Calculations on orthorhombic SrSc₂O₄ (Cmcm) with r2SCAN yield a vibrational free energy F_vib at T = 50 K of 62 meV/atom, a vibrational free energy F_vib at T = 100 K of 60 meV/atom, a vibrational free energy F_vib at T = 200 K of 53 meV/atom, a vibrational free energy F_vib at T = 298 K of 37 meV/atom, a vibrational free energy F_vib at T = 600 K of -48 meV/atom and a vibrational free energy F_vib at T = 1000 K of -218 meV/atom.

With r2SCAN, we obtain for V5Si3 (I4/mcm) a vibrational free energy F_vib at T = 50 K of 53 meV/atom, a vibrational free energy F_vib at T = 100 K of 52 meV/atom, a vibrational free energy F_vib at T = 200 K of 43 meV/atom, a vibrational free energy F_vib at T = 298 K of 26 meV/atom, a vibrational free energy F_vib at T = 600 K of -66 meV/atom and a vibrational free energy F_vib at T = 1000 K of -246 meV/atom.

With r2SCAN, we obtain for hP12-WB₂ a vibrational free energy F_vib at T = 50 K of 89 meV/atom, a vibrational free energy F_vib at T = 100 K of 88 meV/atom, a vibrational free energy F_vib at T = 200 K of 82 meV/atom, a vibrational free energy F_vib at T = 298 K of 70 meV/atom, a vibrational free energy F_vib at T = 600 K of 2 meV/atom and a vibrational free energy F_vib at T = 1000 K of -140 meV/atom.

Calculations on τ7-Fe₂Al₃Si₃ with r2SCAN yield a vibrational free energy F_vib at T = 50 K of 53 meV/atom, a vibrational free energy F_vib at T = 100 K of 52 meV/atom, a vibrational free energy F_vib at T = 200 K of 43 meV/atom, a vibrational free energy F_vib at T = 298 K of 25 meV/atom, a vibrational free energy F_vib at T = 600 K of -68 meV/atom and a vibrational free energy F_vib at T = 1000 K of -249 meV/atom.